When ZrTi2Pt4Sb4 [I-42m] is calculated with r2SCAN, the B0 is 129 GPa.
We ran r2SCAN+D3(BJ)-ATM on YZr4N4(001) [I4/m] (6.8 Å film) and found that its specific surface energy is 1.71 J/m^2.
We ran HSE06+D3(BJ) on a two-dimensional structure of SnPtS3Se [Cm] (3 layers) (remark: doubtful) and found that its surface electron affinity χ is 4.88 eV.
When Ni3Mo8N12 [C2/m] is calculated with r2SCAN+DMFT at 600 K with a fixed double counting, paramagnetic, the DMFT-calculated electronic gap of the paramagnet is 0.0 eV, the m*/m_band (DMFT) is 1.30, the DMFT Sommerfeld coefficient per mole of formula units is 26.0 mJ/(mol K²), the maximum DMFT instantaneous local moment √⟨m_z²⟩ is 1.71 Bohr magnetons and the max. long-lived local moment mz (DMFT, PM phase) is 0.22 Bohr magnetons.
When Cu3GaGe [Pmmn] is calculated with r2SCAN, the L* (CIELAB colour) is 89, the a* coordinate in CIELAB color space is -2, the CIE 1976 b* coordinate is 5 and the C* is 5.
When C21H17AsO [P21] is calculated with r2SCAN+rVV10, the per-atom electron population of the occupied As(4p) states is 2.8, the centroid of the occupied As 4p PDOS (E_VBM = 0) is -2.65 eV, the per-atom electron population of the occupied O(2p) states is 4.1 and the centroid of the occupied O 2p PDOS (E_VBM = 0) is -5.07 eV.
We ran r2SCAN on Ba4AgBi3O12 [Im-3m] and found that its plasma frequency is 1.11 eV, its root mean square (RMS) electron velocity on the Fermi surface is 3.07 ×10⁵ m/s and its product of resistivity and mean free path is 136 ×10⁻¹⁶ Ω m².
We ran r2SCAN+U on CuCrTeO6 [Pnn2] and found that its calculated density is 6.08 g/cc, its energy relative to competing phases is 4 meV per atom and its total density of states (TDOS) at EF is 0.09 per eV per atom.
We ran r2SCAN+rVV10 on amorphous H27N13Si60 (mass density 1.966 g cm⁻³) (remark: a learned potential made the glass; this method failed its lab check; its conductivities tend to be low) and found that its κAF at 100 K is 0.310 W/(m·K), its κAF at 150 K is 0.406 W/(m·K), its κAF at 200 K is 0.463 W/(m·K), its κAF at 250 K is 0.498 W/(m·K), its κAF at 400 K is 0.548 W/(m·K) and its κAF at 500 K is 0.562 W/(m·K).
We ran r2SCAN on Cr4CoNiB4 [Pmmn] (2 + 2 superlattice) and found that its formation enthalpy is -0.25 eV/atom.
When I4/m Nb5Se4(110)/Fm-3m MgSe(100) is calculated with r2SCAN+rVV10, the minimum interfacial distance is 2.73 Å and the interfacial dipole is 0.209 eV.
When CsRb(NH2)2 [Pm] is calculated with r2SCAN+rVV10, the distance to the convex hull is 7 meV per atom, the E_coh per atom is 3.00 eV/atom and the calculated density is 3.27 g/cc.